Calculated properties

PBEsol predicts that Cu3Au-type Pt₃Cd has a wavenumber of the lowest-lying optical phonon at the Brillouin zone centre (negative if imaginary) of 115.6 1/cm. r²SCAN+D3(BJ) predicts that VS₂ (R3m, no. 160) (-3.6% [11̄00] uniaxial strain) has a wavenumber of the lowest-lying optical phonon at the Brillouin zone centre (negative if imaginary) of 218.0 1/cm.